DFT results

Within r2SCAN+U, Co2AgK3F9 (C2/m) is found to have a distance to the next valence band of its spin of 0.00 eV.
Cs2TeO2F4 (I4/mmm) was studied in mBJ (remark: doubtful), where its hole mass (harmonic mean over directions) equals 5.896 m_e.
Within r2SCAN, Mn2Co2Pd2GaAl (P-4m2) is found to have an interband ε2 (3 eV) of 12 and an interband ε2 (5 eV) of 6.5.
SnCaLi2GeTe3Se (R3m) was studied in HSEsol, where its net magnetic moment equals 0.00 μB per atom.